Computed values

Q: What does PET-OMat-S (machine-learned potential) give for Heusler MnCo2Si (Fm-3m)?
A: The wavenumber of the lowest-lying optical phonon at the Brillouin zone centre (negative if imaginary) is 242.0 1/cm.

Q: What does r²SCAN give for trigonal Ca3ZnGe5O14 (P321)?
A: The cell volume per atom is 12 Å³ per atom.